{"formula": "Ti2CrSi6", "sg": "C222", "xc": "WC", "unit cell volume (Z = 2) [Å³]": 237.1}
{"formula": "CdBe7S5Se3", "sg": "P3m1", "xc": "SevenNet-0 (machine-learned potential)", "unit cell volume [Å³]": 268.0, "number of atoms in the cell": 16, "volume per atom [Å³]": 16.75}
{"formula": "CuPt-ordered InGaSb2", "xc": "DFT (PBEsol)", "unit cell volume (hexagonal axes) [Å³]": 376.7, "number of formula units Z": 3, "volume per atom [Å³]": 31.39}
{"formula": "Ti2VS4Te2", "sg": "C2/m", "xc": "r2SCAN+D3(BJ)", "unit cell volume (Z = 2) [Å³]": 387.8}
{"formula": "WO3", "sg": "P-42_1m", "xc": "PET-OMat-S (machine-learned potential)", "unit cell volume (16 atoms) [Å³]": 229.6}
{"formula": "LiAgH3", "sg": "R3c", "xc": "DFT (PBE)", "unit cell volume (hexagonal axes) [Å³]": 287.2, "number of atoms in the cell": 30}
{"formula": "Cs4Au2AsP", "sg": "Amm2", "xc": "TM", "unit cell volume (16 atoms) [Å³]": 543.7}
{"formula": "eta-AuSn4", "sg": "Ccce", "xc": "AM05", "unit cell volume [Å³]": 497.2, "number of atoms in the cell": 20}
{"formula": "Ca5Ir3S6O6", "sg": "P-62m", "xc": "SevenNet-l3i5 (machine-learned potential)", "unit cell volume [Å³]": 348.4, "number of atoms in the cell": 20}
{"formula": "ordered In0.8Ga0.2Sb", "sg": "Imm2", "xc": "PET-OMAD-S (machine-learned potential)", "unit cell volume (20 atoms) [Å³]": 666.3, "volume per atom [Å³]": 33.32}
{"formula": "CaAlSi2", "sg": "P-3m1", "xc": "r2SCAN meta-GGA", "unit cell volume [Å³]": 168.6, "number of formula units Z": 2}
{"formula": "BaSr3Sb4Se8F4", "sg": "P1", "xc": "r2SCAN+rVV10", "unit cell volume (20 atoms) [Å³]": 514.2}
{"formula": "In4SnPb3", "sg": "C222", "xc": "AM05", "unit cell volume [Å³]": 450.3, "number of formula units Z": 2}
{"formula": "NiAs-type PtPb", "xc": "DFT (PBEsol)", "unit cell volume [Å³]": 87.24, "number of atoms in the cell": 4}
{"formula": "Zr3RhFe2Al3", "sg": "P-62m", "xc": "MACE-MPA-0 (machine-learned potential)", "unit cell volume (Z = 1) [Å³]": 147.8}
{"formula": "BaSrTiF6", "sg": "Imm2", "xc": "r2SCAN+U", "unit cell volume (18 atoms) [Å³]": 281.2, "volume per atom [Å³]": 15.62}
{"formula": "orthorhombic I", "xc": "rev-vdW-DF2", "unit cell volume [Å³]": 321.2, "number of atoms in the cell": 8}
{"formula": "Y3MgAg4", "sg": "P4/mmm", "xc": "r2SCAN meta-GGA", "unit cell volume [Å³]": 180.6, "number of atoms in the cell": 8, "volume per atom [Å³]": 22.57}
{"formula": "B2 AlNi", "xc": "CHGNet 0.3.0 (machine-learned potential)", "unit cell volume [Å³]": 24.05, "number of formula units Z": 1}
{"formula": "TiMnPd6", "sg": "P4/mmm", "xc": "PET-OMat-S (machine-learned potential)", "unit cell volume (Z = 1) [Å³]": 120.7}
{"formula": "Zr3Ru2RhGa3", "sg": "P-62m", "xc": "r2SCAN meta-GGA", "unit cell volume [Å³]": 151.7, "number of atoms in the cell": 9}
{"formula": "Na2HfTaO6", "sg": "P4/mmm", "xc": "MACE-MPA-0 (machine-learned potential)", "unit cell volume (Z = 1) [Å³]": 133.7}
{"formula": "ZrSi3CGe3", "sg": "P3m1", "xc": "SCAN+rVV10", "unit cell volume [Å³]": 156.6, "number of formula units Z": 1}
{"formula": "Zr6Rh2Cu", "sg": "I4/mcm", "xc": "r2SCAN meta-GGA", "unit cell volume (36 atoms) [Å³]": 700.2}
{"formula": "Cs2AgScCl6", "sg": "Fm-3m", "xc": "r2SCAN+rVV10", "unit cell volume [Å³]": 1117, "number of formula units Z": 4}
{"formula": "YGaF6", "sg": "R-3", "xc": "r2SCAN+rVV10", "unit cell volume (hexagonal axes) [Å³]": 327.4, "number of atoms in the cell": 24}
{"formula": "TmNi2B2C", "sg": "I4/mmm", "xc": "PBE0", "unit cell volume [Å³]": 125.0, "number of formula units Z": 2}
{"formula": "La2TiRuO6", "sg": "P4/mmm", "xc": "WC", "unit cell volume [Å³]": 121.0, "number of atoms in the cell": 10}
{"formula": "Ga2TiO4Se", "sg": "I4/mmm", "xc": "r2SCAN+U+rVV10", "unit cell volume [Å³]": 224.0, "number of formula units Z": 2}
{"formula": "Fr2KInF6", "sg": "Fm-3m", "xc": "r2SCAN meta-GGA", "unit cell volume (40 atoms) [Å³]": 815.2}
{"formula": "TaNb2Ru", "sg": "F-43m", "xc": "r2SCAN+rVV10", "unit cell volume (Z = 4) [Å³]": 263.5}
{"formula": "Fe4Pd5Ag", "sg": "P4/mmm", "xc": "r2SCAN meta-GGA", "unit cell volume (10 atoms) [Å³]": 142.0, "volume per atom [Å³]": 14.20}